DFT results

formula & space group & method & cell volume [Å³] & number of formula units Z \\
\hline
MoVPtWSe8 & P2 & rev-vdW-DF2 & 252.8 & 1 \\